{"compound": "BeAlVSiO₄(PO₄)", "space_group": "P3, #143", "method": "r2SCAN+U", "net magnetic moment per formula unit [μB]": 0.00}
{"compound": "monoclinic CrS", "method": "r2SCAN meta-GGA", "total spin moment [μB per formula unit]": 0.00}
{"compound": "MnZnCo₂Se₄", "space_group": "P4̄2m, #111", "method": "DFT (PBEsol)", "remark": "doubtful; another spin order may be lower", "total magnetic moment per formula unit [μB]": 0.91}
{"compound": "Na₂Ni₂MnCl₈", "space_group": "C2/m, #12", "method": "r2SCAN+U", "net moment per formula unit [μB]": 0.00}
{"compound": "C₂₀H₁₄MnO₁₀", "space_group": "P1̄, #2", "method": "LDA+U", "net magnetic moment [μB/formula unit]": 5.00}
{"compound": "Mg2RuZn3", "space_group": "R-3m", "method": "r2SCAN meta-GGA", "net magnetic moment [μB per formula unit]": 0.00}
{"compound": "Mg₃Ni₂Fe₇O₁₅F", "space_group": "R3m, #160", "method": "r2SCAN meta-GGA", "remark": "the magnetic order is undecided", "net moment per formula unit [μB]": 15.00}
{"compound": "MgCd₃Sb₈Si₂Br₁₆", "space_group": "P3m1, #156", "method": "rev-vdW-DF2", "net moment [μB/formula unit]": 0.00}
{"compound": "FeNi₃B₄", "space_group": "Pmm2, #25", "method": "DFT (PBEsol)", "remark": "another spin order may be lower", "total spin moment [μB per formula unit]": 1.06}
{"compound": "Ti₁₁Cr₂In₃", "space_group": "Pmm2, #25", "method": "DFT (PBE)", "remark": "another spin order may be lower", "net magnetic moment [μB per formula unit]": 1.49}
{"compound": "Hf2GaSb3", "space_group": "P-4m2", "method": "r2SCAN meta-GGA", "magnetic moment [μB per formula unit]": 0.00}
{"compound": "Hf₃TaWSi₃N", "space_group": "P3̄1m, #162", "method": "DFT (PBEsol)", "magnetic moment per formula unit [μB]": 0.00}
{"compound": "ScHfRh₂", "space_group": "Fm3̄m, #225", "method": "r2SCAN meta-GGA", "net moment [μB per formula unit]": 0.00}
{"compound": "LiHgPS₄", "space_group": "I4̄, #82", "method": "r2SCAN+rVV10", "net magnetic moment per formula unit [μB]": 0.00}
{"compound": "Ga₃F₈", "space_group": "C2/c, #15", "method": "PBE0", "magnetic moment per formula unit [μB]": 0.00}
{"compound": "Zr8C3O2", "space_group": "C2/m", "method": "r2SCAN meta-GGA", "magnetic moment per formula unit [μB]": 0.00}